Calculated properties

When amorphous Ge–Te–Se (47 at.% Ge, 22 at.% Te and 31 at.% Se) is calculated with r2SCAN+rVV10 (remark: a learned potential made the glass), the material density is 5.083 g/cm^3, the Young's modulus (Y) is 29.188 GPa, the average CN is 2.947, the bond length (mean) is 2.584 angstrom and the E_form is -0.056 eV/atom.
When Lu2 O4 Sr1 [Pnma] is calculated with r²SCAN, the D_calc is 8.56 g/cm^3 and the atomization energy per atom is 6.75 eV/atom.
We ran r2SCAN+rVV10 on As1 Be1 In1 Te1 [P3m1] and found that its D_calc is 5.32 g/cm^3 and its atomization energy per atom is 3.40 eV/atom.
We ran r²SCAN on B10 Ni1 Y2 [Pbam] and found that its D_calc is 4.51 g/cm^3, its formation energy with respect to competing phases is -25 meV per atom, its atomization energy per atom is 6.31 eV/atom and its total density of states (TDOS) at EF is 0.16 per eV per atom.
We ran r2SCAN+rVV10 on Zr2SnO5 [P-1] and found that its D_calc is 5.87 g/cm^3, its formation energy with respect to competing phases is 59 meV per atom and its atomization energy per atom is 6.87 eV/atom.
We ran r²SCAN on Ga1 Zn5 Zr1 [P4/mmm] and found that its D_calc is 6.796 g/cm^3, its mean nearest-neighbour (NN) spacing is 2.665 angstrom, its lattice parameter a is 4.000 angstrom, its c is 7.450 angstrom and its mean first-shell distance ⟨R⟩ for the Zn site is 2.851 angstrom.
When amorphous Ni–Hf–Zr (55 at.% Ni, 25 at.% Hf and 20 at.% Zr) is calculated with r²SCAN (remark: a learned potential made the glass), the material density is 10.1 g/cm^3.
We ran r²SCAN on Ag1 O6 Sc1 Sr1 Te1 [P2₁] and found that its D_calc is 6.16 g/cm^3 and its atomization energy per atom is 4.99 eV/atom.
We ran r²SCAN on amorphous Fe–Ta–B (76 at.% Fe, 8 at.% Ta and 16 at.% B) (remark: a learned potential made the glass) and found that its material density is 8.61 g/cm^3.
We ran r²SCAN on Nb1 Ru2 Ti1 [P4/mmm] and found that its D_calc is 9.46 g/cm^3, its atomization energy per atom is 6.47 eV/atom and its total density of states (TDOS) at EF is 0.711 per eV per atom.
When claudetite (As2O3) [P21/c] is calculated with r2SCAN+rVV10, the D_calc is 4.29 g/cm^3, the formation energy with respect to competing phases is -127 meV per atom and the atomization energy per atom is 4.23 eV/atom. As measured, it has a density of 4020 kg/m³ (monoclinic (claudetite II)) and a cohesive energy of 4.1007 eV per atom (claudetite, 0 K).
We ran r²SCAN on Hf2 N4 Zr3 [C2/m] and found that its D_calc is 9.58 g/cm^3, its formation energy with respect to competing phases is 30 meV per atom, its atomization energy per atom is 7.18 eV/atom and its total density of states (TDOS) at EF is 0.44 per eV per atom.
When Ba6AuAs2 [C2/m] is calculated with r2SCAN+rVV10, the D_calc is 4.37 g/cm^3.
When As1 Ni1 Sc1 [F4̄3m] is calculated with r²SCAN, the D_calc is 6.11 g/cm^3, the formation energy with respect to competing phases is 7 meV per atom and the atomization energy per atom is 4.92 eV/atom.
We ran r²SCAN on Tm2Mo3Si4 [P21/c] and found that its D_calc is 8.32 g/cm^3, its formation energy with respect to competing phases is 7 meV per atom and its total density of states (TDOS) at EF is 0.29 per eV per atom.
We ran r²SCAN on Cd1 Ge1 In2 N4 [Pmn2₁] and found that its D_calc is 6.81 g/cm^3, its formation energy with respect to competing phases is -3 meV per atom and its atomization energy per atom is 3.72 eV/atom.
We ran r2SCAN+rVV10 on Cd3 Hg1 S4 [P4̄3m] and found that its D_calc is 5.50 g/cm^3, its formation energy with respect to competing phases is 15 meV per atom and its atomization energy per atom is 2.75 eV/atom.
When GeSe [Cmcm] is calculated with r2SCAN+D4, the D_calc is 4.74 g/cm^3, the formation energy with respect to competing phases is 21 meV per atom and the total density of states (TDOS) at EF is 0.07 per eV per atom. When GeSe (Pnma) is measured, the density is 5.6 g/cm³.
When Rh4NbV3O16 [P1] is calculated with r2SCAN+U, the D_calc is 6.01 g/cm^3 and the formation energy with respect to competing phases is 18 meV per atom.
When Cu3 Sb1 Te1 [P4/nmm] is calculated with r²SCAN, the D_calc is 7.55 g/cm^3, the formation energy with respect to competing phases is 22 meV per atom, the atomization energy per atom is 3.32 eV/atom and the total density of states (TDOS) at EF is 0.41 per eV per atom.
We ran r²SCAN on As1 Ga4 Te3 [Cmmm] and found that its D_calc is 6.529 g/cm^3, its mean nearest-neighbour (NN) spacing is 2.793 angstrom, its lattice parameter a is 8.120 angstrom, its cell parameter along the b axis is 11.46 angstrom, its c is 4.025 angstrom and its average nearest-neighbor distance at the 6-coordinate Ga site is 2.864 angstrom.
When N3 Sc1 Ti2 [P3̄m1] is calculated with r²SCAN, the D_calc is 5.05 g/cm^3, the formation energy with respect to competing phases is 0 meV per atom, the atomization energy per atom is 6.65 eV/atom and the total density of states (TDOS) at EF is 0.32 per eV per atom.
When C₂₂H₂₆CdN₄O₆ [C2] is calculated with r2SCAN+rVV10, the D_calc is 1.72 g/cm^3.
We ran r²SCAN on Ga2 O4 V1 [Imma] and found that its D_calc is 5.80 g/cm^3, its formation energy with respect to competing phases is 73 meV per atom and its atomization energy per atom is 5.24 eV/atom.
When Sr2ScGaO5 [Ima2] is calculated with r²SCAN, the D_calc is 4.82 g/cm^3, the formation energy with respect to competing phases is -29 meV per atom and the atomization energy per atom is 5.82 eV/atom.
We ran r²SCAN on Ca3 Ge2 Mg2 O12 W1 [I4₁/acd] and found that its D_calc is 4.72 g/cm^3 and its atomization energy per atom is 5.68 eV/atom.
We ran r²SCAN on mullite-type Al₅O₆(BO₃) and found that its D_calc is 2.94 g/cm^3, its formation energy with respect to competing phases is -2 meV per atom and its atomization energy per atom is 6.51 eV/atom. Experiment gives it a density of 2.92 g/cm³ (ceramic, 99% dense).
When Bi2 Ir2 O7 [Fd3̄m] is calculated with r²SCAN, the D_calc is 11.01 g/cm^3, the formation energy with respect to competing phases is -9 meV per atom, the atomization energy per atom is 4.63 eV/atom and the total density of states (TDOS) at EF is 0.37 per eV per atom.
When O5 Sc2 Sn2 [P2₁/c] is calculated with r2SCAN+rVV10, the D_calc is 4.87 g/cm^3, the formation energy with respect to competing phases is 61 meV per atom and the atomization energy per atom is 6.05 eV/atom.
We ran HSE06 on I6 K1 La1 Tl2 [R3] and found that its D_calc is 4.430 g/cm^3, its mean nearest-neighbour (NN) spacing is 3.282 angstrom, its lattice parameter a is 8.758 angstrom, its c is 22.82 angstrom and its average nearest-neighbor distance at the 6-coordinate K site is 3.565 angstrom.
When Co17 La2 [R3̄m] is calculated with r²SCAN, the D_calc is 8.49 g/cm^3, the atomization energy per atom is 4.63 eV/atom and the total density of states (TDOS) at EF is 0.95 per eV per atom.
When N3 Ta1 Ti1 [R3c] is calculated with r²SCAN, the D_calc is 8.17 g/cm^3, the formation energy with respect to competing phases is 132 meV per atom and the atomization energy per atom is 6.74 eV/atom.